Simulation summary

compound & symmetry & case & method & static permittivity, as AMSET was given it & polar phonon's effective energy [meV] \\
\hline
Zn$_{2}$SnSiAs$_{4}$ & I-4, tetragonal & - & phonons at Γ and the response to a field (r2SCAN) & 14.1 & 30 \\
HfSnO$_{4}$ & P2/c, monoclinic & temperature: 600, bands: hse06, carriers: electrons, doping: 19 & phonons at Γ and the response to a field (r2SCAN) & 16.1 & 73 \\